Simulation summary

Formula  Space group  Functional  Frohlich binding (hole) [meV]  Frohlich binding (electron) [meV]
α-Al2O3  R-3c  r2SCAN  619  172
BaSr₂O₃  P3̄m1  r2SCAN  272  153